First-principles data

According to DFT (r2SCAN), Ca<sub>2</sub>InZn (P4/mmm) has a reflectance (450 nm) of 59 %, a reflectance (550 nm) of 51 %, a reflectance (633 nm) of 58 % and a reflectance (650 nm) of 58 %.